First-principles data

Task: estimate the self-consistent phonons (a learned potential corrected by PBEsol, on DFT's structure as the potential relaxed it when warm) result for LiY2AgS4 [C2/m, monoclinic] (temperature: 300).
Answer: vibrational free energy at 300 K (SCPH, PBEsol-corrected ML potential) -22.4 meV per atom and lattice vibrational contribution to the entropy at 300 K within SCPH on a PBEsol-corrected potential 265.6 J/(mol K)

Q: What does self-consistent phonons (a learned potential corrected by PBEsol, on DFT's structure as the potential relaxed it when warm) give for PbBr2 [Fm-3m] (temperature: 300)?
A: The vibrational free energy at 300 K (SCPH, PBEsol-corrected ML potential) is -87.1 meV per atom, the lattice vibrational contribution to the entropy at 300 K within SCPH on a PBEsol-corrected potential is 158.7 J/(mol K) and the lowest dynamically stable temperature from SCPH with a PBEsol-corrected potential is 0.0 K.
Experiment gives PbBr2 (orthorhombic, Pnma) a standard entropy of 161.5 J/(mol K) (298 K).